{"formula": "calcium thorium telluride (Ca2ThTe4)", "sg": "Cmmm", "xc": "r2SCAN", "shear modulus [GPa]": 18, "Young's modulus [GPa]": 44}
{"formula": "strontium bismuth oxide (Sr4Bi2O)", "sg": "I4/mmm", "case": "interstitial Sr diffusion, ion charge: 2, path: the easiest", "xc": "r2SCAN+rVV10 on a learned potential's paths", "migration barrier [eV]": 0.71}
{"formula": "Ta3Sb2S6", "sg": "P63/mcm", "xc": "r2SCAN", "reflectance (450 nm) [%]": 34, "reflectance (550 nm) [%]": 37, "reflectance (633 nm) [%]": 39, "reflectance (650 nm) [%]": 39}
{"formula": "YScO2Se", "sg": "P21/m", "case": "interstitial H (H_i)", "xc": "HSE06", "transition level above valence band (+1/-1) [eV]": 1.78, "transition level below conduction band (+1/-1) [eV]": 1.47}